{"compound": "rhombohedral Sb2Te3", "space_group": "R-3m", "method": "r²SCAN+D4", "barrier to sliding [meV/Å²]": 2.29, "barrier to sliding, at the harder gap if there are two [meV/Å²]": 2.29}
{"compound": "glassy Ge0.39Se0.24Sb0.21S0.16", "method": "r²SCAN with HSE06's shift", "remark": "a learned potential made the glass", "refractive index at 1550 nm": 4.015}
{"compound": "ZnGa2SiAs4", "space_group": "No. 121", "system": "(211) face", "method": "r2SCAN", "surface energy [J/m2]": 0.82}
{"compound": "C16H10Br12", "space_group": "No. 2", "method": "r²SCAN+rVV10", "energy above hull [meV/atom]": 183, "cohesive energy [eV/atom]": 4.28, "density [g/cm³]": 3.05}
{"compound": "Pd13Ag3", "space_group": "No. 38", "system": "neutral V_Pd (site 4 of 7), 32-atom supercell, Pd-rich conditions", "method": "r2SCAN", "formation energy [eV]": 1.20}
{"compound": "LiLa4CoO8", "space_group": "Cmmm", "method": "r²SCAN+U", "electron density of states mass [m_e]": 17, "effective density of conduction states at 300 K [per cm³]": 1.7e+21, "distance to the next conduction band of its spin [eV]": 0.07, "hole mass [m_e]": 6.1, "hole density of states mass [m_e]": 7.9, "effective density of valence states at 300 K [per cm³]": 5.5e+20}
{"compound": "Ba2AuNiSb2", "space_group": "No. 187", "method": "MACE-MPA-0 (machine-learned potential)", "lowest optical phonon at the zone centre (negative if imaginary) [cm⁻¹]": 34.90}
{"compound": "ZnSnSbAs", "space_group": "Cc", "method": "r²SCAN+rVV10", "elastic constant (C44) [GPa]": 40.7, "elastic constant (C55) [GPa]": 40.8, "elastic constant (C66) [GPa]": 20.3, "elastic constant (C15) [GPa]": 0.1, "elastic constant (C25) [GPa]": -0.2, "elastic constant (C35) [GPa]": -0.2}
{"compound": "Zr2Pt2InSb", "space_group": "No. 122", "method": "HSE06 with spin–orbit coupling", "undoped carriers of each sign (600 K) [per cm³]": 2.1e+15, "undoped carriers of each sign (900 K) [per cm³]": 1.8e+17}
{"compound": "La4RuSeS2", "space_group": "No. 10", "method": "r²SCAN+rVV10", "unscreened plasma energy of free electrons [eV]": 2.69, "least unscreened plasma energy over polarisations [eV]": 2.17, "lowest plasmon [eV]": 11.40, "sunlight absorbed by an opaque piece [%]": 63, "daylight through a 10 nm film [%]": 42, "width of hyperbolic range [eV]": 0.00}
{"compound": "LaSeF", "space_group": "No. 187", "method": "r2SCAN", "remark": "signs depend on the cell's orientation", "second-harmonic coefficient (d22) [pm/V]": 29.7}
{"compound": "CsKWO2F4", "space_group": "No. 40", "system": "temperature: 300", "method": "Boltzmann equation in PET-MAD, on a structure that the potential relaxed and DFT didn't", "mean width of the phonons, as a share of their frequency, at 300 K by the Boltzmann equation in a learned potential [%]": 9.00}